DFT results

Y$_3$Ir(100) surface in Pnma, 7.2 Å thick film by PBEsol -> electron work function 3.12 eV
C26H34N2O4S4 in P-1 by r²SCAN+rVV10 -> V$_{zz}$(N) -9.70 ×10²¹ V/m², N-site field-gradient asymmetry parameter 0.04, modulus of the nitrogen nuclear quadrupole coupling e²Qq/h 4.79 MHz, highest NQR transition frequency for N 3.64 MHz